r2SCAN+rVV10 gives Cs₂CdZn₂S₄ (C2/m, monoclinic) a valence-band separation Ev1 − Ev2 of 0.50 eV. r2SCAN+rVV10 shifted to the HSE06 gap gives Rb₂Ce₂US₆ (C2/m, monoclinic) a theoretical optical absorption onset relative to Eg of 0.03 eV, an α at 589 nm (direct transitions only) of 0.00 per μm and an ideal solar cell efficiency η (thickness L = 0.5 μm, direct absorption) of 4.0 %. r2SCAN+rVV10 gives tetragonal MoO₂(001) with a cubic PtAl(100) overlayer an ideal work of separation (W_sep) of 2.32 J m-2, a shortest interatomic distance across the interface of 1.80 Å and a contact potential difference Φ(film) − Φ(substrate) of 0.31 eV. r2SCAN+U predicts that groatite (NaCaMn₂(HPO₄)₂(PO₄)) has a H-site Vzz of 1.96 ×10²¹ V/m², a ηQ(H) of 0.22, an abs(CQ) for H of 0.136 MHz and a highest nuclear quadrupole resonance frequency of hydrogen of 0.109 MHz. r2SCAN+U predicts that K₃Sr₂UO₆ (C2/m, monoclinic) has an E_VBM − E_VBM(opposite spin) of 1.48 eV and an opposite-spin conduction band edge above the CBM of 0.22 eV. r²SCAN predicts that a (0001)-oriented NbAu₂ surface (P6/mmm, hexagonal) (outermost layer 2 Au, subsurface Nb) has an E_vac − EF of 5.2 eV. r²SCAN predicts that PtSiS (Pbca, orthorhombic) has a me*[100] of 0.24 m_e, a b-axis electron effective mass of 0.28 m_e and a me*[001] of 0.31 m_e. r²SCAN predicts that ZrV₂P (Cmcm, orthorhombic) has a stiffness matrix element C44 of 103 GPa, a stiffness matrix element C55 of 119 GPa and a stiffness matrix element C66 of 119 GPa. r²SCAN predicts that BiScO₄ (Cmmm, orthorhombic) (for T = 300 K) has a median group velocity of heat-carrying phonons along the direction of highest thermal conductivity of 3.0 km s⁻¹ and a κ-weighted median phonon lifetime for transport along the most conductive direction of 12 ps. r2SCAN+rVV10 predicts that Cs₂CaEuBi₂ (P4̄m2, tetragonal) (for T = 300 K) has a frequency at 50% cumulative lattice thermal conductivity for 100 nm grains of 26 cm-1 and a frequency at 90% cumulative lattice thermal conductivity for 100 nm grains of 69 cm-1. HSE predicts that C10H18N2O8Zn (P21/c) has a theoretical smallest direct gap of 4.60 eV and a theoretical electronic band gap Eg with SOC included of 4.60 eV. r2SCAN+rVV10 predicts that rhombohedral MoS₂(0001) with a SiC(111)B [F4̄3m] overlayer has an ideal work of separation (W_sep) of 0.63 J m-2, a shortest interatomic distance across the interface of 2.27 Å and an interfacial dipole energy of 0.27 eV. r²SCAN predicts that ScRuZn (Imma, orthorhombic) has a net magnetic moment μ of 0.1 μB/atom. HSE predicts that AuCoO₂ (P6₃/mmc, hexagonal) has a unit-cell parameter a of 2.891 Å, a unit-cell parameter c of 12.06 Å, a ρ of 10.95 g/cm^3, an average nearest-neighbor distance ⟨dNN⟩ of 1.955 Å and an average distance from Au to its 2 nearest neighbors of 2.080 Å. HSE predicts that AgMg6GaS8 (Cm) has a theoretical electronic band gap Eg with SOC included of 2.56 eV, a ρ of 2.67 g/cm^3 and a decomposition energy (negative if stable) of 38 meV atom⁻¹. r2SCAN+rVV10 with HSE06 band edges predicts that I41/amd TiO2(112) on I41/a SrWO4(001) has a VBM of the film relative to the substrate of 0.761 eV and a CBM of the film relative to the substrate of -1.60 eV. r2SCAN+rVV10 gives Rb₃SmEr₂S₆ (C2/m, monoclinic) an average QTAIM charge of Rb of 0.80 e, an average QTAIM charge of Sm of 1.96 e, an average QTAIM charge of Er of 1.98 e and an average QTAIM charge of S of -1.38 e. r2SCAN+rVV10 predicts that cubic Co₂MnAl(110) with a cubic Li(110) overlayer has an ideal work of separation (W_sep) of 2.05 J m-2, a shortest interatomic distance across the interface of 2.42 Å and a contact potential difference Φ(film) − Φ(substrate) of -1.51 eV. r²SCAN predicts that Zr₂Co₂Zn (Immm, orthorhombic) has a ρ of 7.67 g/cm^3, a decomposition energy (negative if stable) of 43 meV atom⁻¹, an atomization energy per atom of 4.72 eV atom⁻¹ and a total density of states (TDOS) at EF of 0.57 per eV per atom. GGA-PBEsol gives CaPbSeS (P4mm) a volume per atom of 26 Å³ per atom. r²SCAN gives Fe2CoB2 (P4/mbm) a total solar absorptance of a smooth, flat surface of 42 %, a visible light transmittance of a film 10 nm thick of 23 %, a −ε1/ε2 at 633 nm of 0.00, a reflectivity R(λ = 633 nm) of 53 %, a variation of reflectance R with polarisation at 633 nm of 2 points and an imaginary part of the interband dielectric function averaged over 800–2500 nm of 35.2. r2SCAN + spin-orbit coupling gives electrons in the conduction band of potassium yttrium pyrophosphate (KYP₂O₇) (Cmcm, orthorhombic) a thermopower S with 1e+18 carriers/cm³ at 300 K of -409 μV/K, a thermopower S with 1e+19 carriers/cm³ at 300 K of -217 μV/K and a thermopower S with 1e+20 carriers/cm³ at 300 K of -72 μV/K. r2SCAN+rVV10 gives C₁₂H₁₂CdN₁₀O₂ (P2₁/c, monoclinic) a Cd 4d electron count per atom (filled states) of 10, a centroid of the occupied Cd 4d PDOS (E_VBM = 0) of -5.92 eV, a C 2p electron count per atom (filled states) of 2.8, a centroid of the occupied C 2p PDOS (E_VBM = 0) of -4.69 eV, an O 2p electron count per atom (filled states) of 5.1 and a centroid of the occupied O 2p PDOS (E_VBM = 0) of -3.44 eV. r²SCAN gives Hf5MnSb2 (I4/mcm) a m(Mn) of 2.62 Bohr magnetons.